Simulation summary

Within r²SCAN+rVV10, Fm-3m LaTe(100) on P63/mmc MoS2(0001) is found to have a minimum interfacial distance of 2.88 Å and an interfacial dipole shift of -1.95 eV. Within r²SCAN+rVV10, cubic Fe(100) on a β-ThCl4(001) substrate is found to have a minimum interfacial distance of 2.56 Å and an interfacial dipole shift of -0.267 eV. cubic PdCu3(100) on a monoclinic BiVO4(010) substrate was studied in r²SCAN+rVV10, where its minimum interfacial distance equals 1.96 Å and its interfacial dipole shift equals -0.427 eV. Within r²SCAN+rVV10, cubic ZrMo2(110) on an orthorhombic Ca2Ge(011) substrate is found to have a minimum interfacial distance of 2.51 Å and an interfacial dipole shift of 1.55 eV. Within r²SCAN+rVV10, tetragonal AlInP2(100) [zincblende (110)] on a SiO2(100) (P41212) substrate is found to have a minimum interfacial distance of 1.67 Å. Within r²SCAN+rVV10, trigonal SiO2(10-10) on a rhombohedral KHoS2(10-14) substrate is found to have a minimum interfacial distance of 2.11 Å. Within r²SCAN+rVV10, monoclinic HfTe3(001) on a trigonal BaMg2P2(0001) substrate is found to have a minimum interfacial distance of 2.95 Å and an interfacial dipole shift of 0.565 eV. hexagonal Ta4AlC3(0001) on an α-Cr2O3(0001) substrate was studied in r²SCAN+rVV10, where its minimum interfacial distance equals 1.79 Å and its interfacial dipole shift equals 1.64 eV. tetragonal Ta2B(001) on a tetragonal LaOF(001) substrate was studied in r²SCAN+rVV10, where its minimum interfacial distance equals 2.09 Å and its interfacial dipole shift equals 1.12 eV. hexagonal PdTe(10-10) on a hexagonal WSe2(0001) substrate was studied in r²SCAN+rVV10, where its minimum interfacial distance equals 3.58 Å and its interfacial dipole shift equals 0.16 eV. tetragonal NbP(001) on a C40 TaGe2(10-10) substrate was studied in r²SCAN+rVV10, where its minimum interfacial distance equals 2.54 Å. R-3m B13C2(0001) on R-3m Sr3P2O8(0001) was studied in r²SCAN+rVV10, where its minimum interfacial distance equals 1.58 Å and its interfacial dipole shift equals 5.38 eV. Within r²SCAN+rVV10, CsCl-type HoHg(100) on a cubic LaN(100) substrate is found to have a minimum interfacial distance of 2.19 Å and an interfacial dipole shift of 1.08 eV. Within r²SCAN+rVV10, fluorite-type PrH2(111) on a chalcopyrite CaGeN2(101) substrate, fit 2 is found to have a minimum interfacial distance of 2.17 Å and an interfacial dipole shift of 0.734 eV. Within r²SCAN+rVV10, P-1 Mg2V2O7(001) on Ia-3d Y3Al5O12(110) is found to have a minimum interfacial distance of 1.79 Å. cubic LuPd(100) on a scheelite-type ZrGeO4(001) substrate was studied in r²SCAN+rVV10, where its minimum interfacial distance equals 2.15 Å and its interfacial dipole shift equals 0.00 eV. Within r²SCAN+rVV10, fcc Pt(111) on a cubic Rb2TeCl6(111) substrate is found to have a minimum interfacial distance of 2.67 Å and an interfacial dipole shift of 1.28 eV. hexagonal Ti(10-11) on a trigonal MgO2H2(0001) substrate was studied in r²SCAN+rVV10, where its minimum interfacial distance equals 2.10 Å and its interfacial dipole shift equals 3.85 eV. cubic TiW(110) [bcc (110)] on a cubic ScAuSn(110) substrate was studied in r²SCAN+rVV10, where its minimum interfacial distance equals 2.74 Å and its interfacial dipole shift equals 0.39 eV. Pm-3m TbHg(100) on P4/nmm CaHCl(001) was studied in r²SCAN+rVV10, where its minimum interfacial distance equals 2.74 Å and its interfacial dipole shift equals 0.65 eV. Within r²SCAN+rVV10, fcc Pt(110) on a cubic RbHgF3(110) substrate, fit 2 is found to have a minimum interfacial distance of 2.02 Å and an interfacial dipole shift of -0.390 eV. tetragonal ZrH2(101) on a cubic LaAlO3(110) substrate was studied in r²SCAN+rVV10, where its minimum interfacial distance equals 1.87 Å and its interfacial dipole shift equals 0.62 eV. Within r²SCAN+rVV10, cubic TaN(100) on an orthorhombic Ca2SnO4(111) substrate is found to have a minimum interfacial distance of 1.92 Å and an interfacial dipole shift of 0.87 eV. Within r²SCAN+rVV10, cubic Ni3Ge(100) on a monoclinic TaON(100) substrate is found to have a minimum interfacial distance of 1.90 Å and an interfacial dipole shift of -0.04 eV. Within r²SCAN+rVV10, cubic FeCo(110) on a hexagonal Ti(0001) substrate is found to have a minimum interfacial distance of 2.48 Å. Fm-3m Al(110) on Fd-3m La2Zr2O7(110) was studied in r²SCAN+rVV10, where its minimum interfacial distance equals 1.81 Å and its interfacial dipole shift equals 1.78 eV. Within r²SCAN+rVV10, C2/c Pd5B2(11-1) on P4mm BaTiO3(100) is found to have a minimum interfacial distance of 2.17 Å and an interfacial dipole shift of 0.22 eV. Pm-3m TiTc(100) on P42/mmc PtS(101) was studied in r²SCAN+rVV10, where its minimum interfacial distance equals 2.23 Å and its interfacial dipole shift equals -1.19 eV. C49 ZrSi2(010) on a scheelite-type CaZnF4(001) substrate was studied in r²SCAN+rVV10, where its minimum interfacial distance equals 2.24 Å and its interfacial dipole shift equals 1.23 eV. Within r²SCAN+rVV10, Pbcn W2C(010) on F-43m BAs(110) is found to have a minimum interfacial distance of 1.60 Å and an interfacial dipole shift of -0.562 eV. Pnnm FeSe2(010) on F-43m InSb(100) was studied in r²SCAN+rVV10, where its minimum interfacial distance equals 2.50 Å. tetragonal WB(001) on a tetragonal HfO2(001) substrate was studied in r²SCAN+rVV10, where its minimum interfacial distance equals 2.09 Å and its interfacial dipole shift equals 0.27 eV.